Simulation summary

| Formula | Space group | Case | Functional | Remark | Result |
|---|---|---|---|---|---|
| CsHg2UI6 | R-3, no. 148 | - | r2SCAN+U | - | occupied U 5f band center relative to the valence band maximum -1.04 eV; electron occupation of the 5p subshell per iodine atom 5.2; occupied I 5p band center relative to the valence band maximum -1.33 eV |
| tetragonal SnTe | I4<sub>1</sub>md, No. 109 | - | revTPSS | - | DOS within ~0.2 eV of E<sub>F</sub> 0.502 states/eV per atom; mean Fermi speed 4.044 10⁵ m/s |
| Ba2AgCuAs2 | P-6m2 | - | r²SCAN | - | lowest Γ-point phonon frequency excluding acoustic modes (imaginary reported as negative) 68.62 cm⁻¹ |
| tetragonal Pd<sub>2</sub>AuSn | P4/mmm, No. 123 | - | r²SCAN | without LO-TO splitting | ω<sub>max</sub>(Γ) 182 cm⁻¹ |
| Th(110) on top of AgAlS<sub>2</sub>(101) | - | - | r2SCAN+rVV10 | - | minimum interfacial distance 2.82 angstrom; interface dipole -1.00 eV |
| tetragonal Ta<sub>2</sub>V<sub>2</sub>Cr<sub>3</sub>W<sub>5</sub>Mo<sub>4</sub> | I-42m, No. 121 | - | GGA-PBEsol | - | formation enthalpy -0.01 eV atom⁻¹ |
| tetragonal BaSr<sub>2</sub>CaAg | P4/mmm, No. 123 | - | r²SCAN | metallic, and in good metals electrons carry most of the heat | Pugh's ratio B/G 1.74; longitudinal sound velocity 3.08 km/s; transverse sound velocity 1.76 km/s; mean sound velocity v<sub>m</sub> 1.95 km/s; θ<sub>D</sub> 160 K; lower limit of lattice thermal conductivity 0.28 W/(m·K) |
| TmCo2B2C | I4/mmm | - | r²SCAN | 4f moments left out | volume scaling exponent of the magnetic moment 4.39; modulus of hydrostatic compression 191 GPa |
| rhombohedral Cu<sub>3</sub>VTe<sub>3</sub>Se | R3m, No. 160 | - | r2SCAN + spin-orbit coupling | The undoped crystal's own electrons and holes change the coefficient by 10 μV/K or more up to 10¹⁸ per cm³ at 600 K and up to 10¹⁹ at 900 K, and the second set's often at heavier doping and lower temperature too. Those values hang on the gap, and on giving electrons and holes the same relaxation time. r2SCAN usually makes a gap too narrow. HSE06 gives these bands a gap of 1.03 eV | thermoelectric power of the undoped crystal at 600 K with density-of-states scattering 482 μV K⁻¹; thermoelectric power of the undoped crystal at 900 K with density-of-states scattering 312 μV K⁻¹ |
| Ca13Nb3Si8O36 | P1 | - | HSE | - | calculated energy band gap 2.05 eV |
| PtO<sub>2</sub>(010) on top of YScO<sub>3</sub>(100) | - | - | r2SCAN+rVV10 | - | interfacial work of separation 2.76 J/m²; minimum interfacial distance 1.96 angstrom; interface dipole 3.03 eV |
| hexagonal Sc<sub>3</sub>AsTe<sub>3</sub> | P6<sub>3</sub>/m, No. 176 | calculated at 600 K | r2SCAN+rVV10 | - | frequency at 50% cumulative lattice thermal conductivity 36 cm⁻¹; frequency at 90% cumulative lattice thermal conductivity 101 cm⁻¹ |